Calculated properties

According to r2SCAN meta-GGA, A15 Nb3Ge has a cell volume V (8 atoms) of 136.4 Å³.

According to revTPSS, rhombohedral B4C [R-3m] has a cell volume V (hexagonal axes) of 330.3 Å³, a number of formula units Z of 9 and a volume per atom of 7.340 Å³.

According to PET-OMat-S (machine-learned potential), In2SbSe [R-3m] has a cell volume V (hexagonal axes) of 329.0 Å³ and a number of atoms in the cell of 12.

At the PET-OMAD-S (machine-learned potential) level, tetragonal SiSn [P4_122] shows a cell volume V of 213.3 Å³ and a number of formula units Z of 4.

At the HSEsol level, monoclinic Rh8CuK7Rb16Cl48 [Cm] shows a cell volume V (Z = 2) of 5066 Å³.

At the r2SCAN meta-GGA level, fcc Cu shows a cell volume V of 45.78 Å³ and a number of atoms in the cell of 4.

At the r2SCAN meta-GGA level, TaB2 [P63/mmc] shows a cell volume V of 117.1 Å³ and a number of formula units Z of 4.

According to DFT (PBEsol), tetragonal TiHfO4 [P4/mmm] has a cell volume V of 59.19 Å³ and a number of atoms in the cell of 6.